Computed values

Hf3Zr3GaBi2 (P-62m) by r2SCAN => elastic stiffness constant C11 199 GPa, elastic stiffness constant C12 81.7 GPa, elastic stiffness constant C13 77.3 GPa, elastic stiffness constant C33 149 GPa, elastic stiffness constant C44 66.1 GPa
double perovskite NaCa₂IO₆, temp. 600 K by r2SCAN => phonon thermal conductivity 1.6 W m-1 K-1, phonon thermal conductivity of the isotopically pure crystal 1.6 W m-1 K-1, κL at 100 nm grain size 1.5 W m-1 K-1, lattice thermal diffusivity (D_lat) 0.52 mm²/s, volumetric heat capacity at constant volume 3.03 MJ/(m³ K), heat-capacity-weighted anharmonic linewidth-to-frequency ratio in percent 7.0